At the GGA-PBEsol level, CoPS in Pmn2₁ (uniaxially strained by +2% along [100]) shows an atomic volume of 13.2 Å3/atom. According to PET-OMat-S (machine-learned potential), FeNiPd₃Au in Pmmm (1/1 SL) has an atomic volume of 14.6 Å3/atom. According to r2SCAN-L, MoIr3Pt4 in I4/mmm has an atomic volume of 15.2 Å3/atom. At the r²SCAN level, FeNiRh4In2 in P4/mmm shows an atomic volume of 14.7 Å3/atom.